GaLiTeS (Cc) / DFT-r2SCAN / electron density of states mass 0.87 m_e / effective density of conduction states at 300 K 2e+19 per cm³ / distance to the next conduction band 0.16 eV / hole mass 1.0 m_e / hole density of states mass 2.4 m_e / effective density of valence states at 300 K 9.1e+19 per cm³